{"compound": "CuCo3LaC", "space_group": "#191", "method": "r²SCAN", "volume of the unit cell (Z = 2) [Å³]": 151.6}
{"compound": "Mo3TiC4", "space_group": "#187", "method": "PBEsol", "cell volume V [Å³]": 82.42, "number of atoms in the cell": 8}
{"compound": "Cd2Tl3Cl7", "space_group": "#139", "method": "r²SCAN+rVV10", "volume of the conventional unit cell (Z = 2) [Å³]": 680.8}
{"compound": "K4OBr2", "space_group": "I4/mmm", "method": "MACE-MPA-0 (machine-learned potential)", "unit-cell volume (14 atoms) [Å³]": 451.4}
{"compound": "S", "space_group": "P21/c", "method": "rev-vdW-DF2", "unit cell volume (28 atoms) [Å³]": 669.6}
{"compound": "AlPd2Mg", "space_group": "#123", "method": "r²SCAN", "volume of the unit cell [Å³]": 60.00, "number of formula units Z": 1}
{"compound": "TiAuAgCs2S4", "space_group": "#21", "method": "WC", "unit cell volume [Å³]": 479.9, "number of atoms in the cell": 18, "volume per atom [Å³]": 26.66}
{"compound": "SnNi2Sb", "space_group": "#38", "method": "PBEsol", "unit-cell volume [Å³]": 128.9, "number of atoms in the cell": 8, "volume per atom [Å³]": 16.11}
{"compound": "bcc Nb", "method": "r²SCAN", "volume of the unit cell (2 atoms) [Å³]": 36.59}
{"compound": "Al2InAs3", "space_group": "#8", "method": "PET-OMAD-S (machine-learned potential)", "cell volume V (Z = 2) [Å³]": 294.1, "volume per atom [Å³]": 24.51}
{"compound": "TiN", "space_group": "#221", "method": "SCAN", "remark": "doubtful: the cell isn't fully relaxed", "volume of the unit cell (6 atoms) [Å³]": 69.50}
{"compound": "AlNaS2", "space_group": "#166", "method": "PBEsol", "unit cell volume (hexagonal axes) [Å³]": 254.3, "number of formula units Z": 3, "volume per atom [Å³]": 21.19}
{"compound": "Ag2Sn3I8", "space_group": "C2/m", "method": "r²SCAN+rVV10", "unit cell volume (Z = 2) [Å³]": 1003, "volume per atom [Å³]": 38.56}
{"compound": "Pb8HgZnSe8Te2", "space_group": "#38", "method": "PBEsol", "unit cell volume [Å³]": 1126, "number of atoms in the cell": 40}
{"compound": "Cr2SO4F2", "space_group": "C2/c", "method": "PBE+U", "volume of the conventional unit cell (Z = 4) [Å³]": 464.8}
{"compound": "TaSc2C2Br", "space_group": "#166", "method": "r²SCAN", "unit-cell volume (hexagonal axes, 36 atoms) [Å³]": 581.4}
{"compound": "Cd2AsP", "space_group": "#14", "method": "r²SCAN+rVV10", "volume of the conventional unit cell [Å³]": 357.6, "number of formula units Z": 4}
{"compound": "NbMnFe4", "space_group": "P-6m2", "method": "PBEsol", "cell volume V [Å³]": 145.0, "number of atoms in the cell": 12, "volume per atom [Å³]": 12.08}
{"compound": "cubic ReO3", "space_group": "Pm-3m", "method": "SOGGA", "cell volume (4 atoms) [Å³]": 53.27}
{"compound": "Sb6S4Te5", "space_group": "#8", "method": "r²SCAN+D3(BJ)", "unit cell volume (Z = 2) [Å³]": 875.7}
{"compound": "TiCrO3", "space_group": "#65", "method": "r²SCAN+U", "conventional cell volume (Z = 4) [Å³]": 218.6}
{"compound": "BaGeAs2", "space_group": "#122", "method": "MACE-MPA-0 (machine-learned potential)", "unit cell volume [Å³]": 462.5, "number of formula units Z": 4}
{"compound": "MnNb5", "space_group": "#123", "method": "r²SCAN", "cell volume [Å³]": 100.3, "number of atoms in the cell": 6}
{"compound": "InN", "space_group": "#194", "method": "SevenNet-l3i5 (machine-learned potential)", "cell volume V (Z = 2) [Å³]": 54.28}
{"compound": "Ga2InScO6", "space_group": "#156", "method": "PBE", "unit cell volume (10 atoms) [Å³]": 120.5}
{"compound": "RhAgNa2Cl6", "space_group": "#225", "method": "HSE06", "unit cell volume [Å³]": 983.5, "number of formula units Z": 4}
{"compound": "AgBaSb", "space_group": "#194", "method": "PBEsol", "unit cell volume (6 atoms) [Å³]": 182.0}
{"compound": "antiperovskite InNi3N", "method": "PBE", "volume of the unit cell [Å³]": 58.30, "number of atoms in the cell": 5}
{"compound": "MnHf2TaN5", "space_group": "Cm", "method": "r²SCAN", "unit cell volume [Å³]": 230.9, "number of atoms in the cell": 18}
{"compound": "Ag2HgSnS4", "space_group": "I-42m", "method": "LDA", "cell volume V (16 atoms) [Å³]": 372.2, "volume per atom [Å³]": 23.26}
{"compound": "Zr2MnN", "space_group": "Cmcm", "method": "r²SCAN+rVV10", "unit cell volume [Å³]": 254.6, "number of atoms in the cell": 16}
{"compound": "CuCaPN", "space_group": "#129", "method": "vdW-DF-cx", "volume of the conventional unit cell [Å³]": 113.0, "number of formula units Z": 2, "volume per atom [Å³]": 14.13}